Task: estimate the r2SCAN with HSE06 band edges result for a Ta vacancy in orthorhombic O₆Ta₂Zn (4c site (0, 0.78, 0.25)).
Answer: no-phonon line energy for electron trapping by the defect in charge state -1 2.81 eV, reorganisation energy λ for electron capture by a centre of charge -1 1.57 eV, average phonon energy for electron capture in charge state -1 82 meV, classical NMP barrier (e⁻ capture, initial charge state -1) 0.25 eV, luminescence band maximum for radiative capture of an electron by the defect with charge -1 1.24 eV and PL FWHM (300 K, electron capture, initial charge -1) 0.88 eV

Task: estimate the r2SCAN with HSE06 band edges result for Ge on the S site in orthorhombic Ag₂GeS₃ (Cmc2₁) (on the 4a site, fractional coordinates 0, 0.36, 0.83).
Answer: zero-phonon line for hole capture in charge state -1 1.19 eV, Franck–Condon relaxation energy on hole trapping by the -1 charge state 0.13 eV, peak photon energy emitted if hole capture by the -1 charge state is radiative 1.05 eV and full width at half maximum of the emission band at room temperature for hole capture at charge -1 0.20 eV

Task: estimate the r2SCAN with HSE06 band edges result for Ca vacancy in CaTa2O(P4O13)(P2O7) (C2/m) (remark: further charges may be stable).
Answer: no-phonon line energy for electron trapping by the defect in charge state -1 2.09 eV, reorganisation energy λ for electron capture by a centre of charge -1 1.37 eV, average phonon energy for electron capture in charge state -1 106 meV and classical NMP barrier (e⁻ capture, initial charge state -1) 0.09 eV

Q: What does r2SCAN+rVV10 with HSE06 band edges give for a Si-on-Al substitution in orthorhombic Al₂Se₄Sr (Cccm) (remark: further charges may be stable)?
A: The zero-phonon line for hole capture in charge state 0 is 2.83 eV, the Franck–Condon relaxation energy on hole trapping by the 0 charge state is 0.75 eV, the mean energy of the phonons coupled to hole capture by a centre of charge 0 is 22 meV, the HR factor S, lower limit (h⁺ capture, charge state 0) is 33.6, the classical barrier height E_b for nonradiative h⁺ capture at q = 0 is 1.45 eV and the peak photon energy emitted if hole capture by the 0 charge state is radiative is 2.08 eV.

Task: estimate the r2SCAN with HSE06 band edges result for N on O's site in Ca3Al3NbSi2O14 (P321) (site 6g at 0.09 0.23 0.76).
Answer: no-phonon line energy for electron trapping by the defect in charge state 0 3.36 eV, reorganisation energy λ for electron capture by a centre of charge 0 1.58 eV, average phonon energy for electron capture in charge state 0 66 meV, HR factor S, lower limit (e⁻ capture, charge state 0) 23.9, classical NMP barrier (e⁻ capture, initial charge state 0) 0.50 eV and luminescence band maximum for radiative capture of an electron by the defect with charge 0 1.78 eV

Q: What does DD-RSH-CAM give for interstitial N in ferroelectric LiTaO3 (R3c)?
A: The no-phonon line energy for electron trapping by the defect in charge state +3 is 3.69 eV, the average phonon energy for electron capture in charge state +3 is 113 meV, the classical NMP barrier (e⁻ capture, initial charge state +3) is 0.50 eV and the luminescence band maximum for radiative capture of an electron by the defect with charge +3 is 1.89 eV.

Task: estimate the r2SCAN with HSE06 band edges result for interstitial Al in cubic ordered In₀.₂₅Al₀.₇₅P (P4̄3m) (remark: further charges may be stable).
Answer: zero-phonon line for hole capture in charge state +2 1.26 eV, Franck–Condon relaxation energy on hole trapping by the +2 charge state 0.12 eV, peak photon energy emitted if hole capture by the +2 charge state is radiative 1.14 eV and full width at half maximum of the emission band at room temperature for hole capture at charge +2 0.18 eV

Task: estimate the r2SCAN+rVV10 with HSE06 band edges result for Sc on the Sr site in monoclinic P₃ScSr₃ (P2₁/c) (4e (0.31, 0.74, 0.79)) (remark: further charges may be stable).
Answer: zero-phonon line for hole capture in charge state 0 1.84 eV, Franck–Condon relaxation energy on hole trapping by the 0 charge state 0.23 eV, mean energy of the phonons coupled to hole capture by a centre of charge 0 33 meV, HR factor S, lower limit (h⁺ capture, charge state 0) 7.0, classical barrier height E_b for nonradiative h⁺ capture at q = 0 2.81 eV and peak photon energy emitted if hole capture by the 0 charge state is radiative 1.61 eV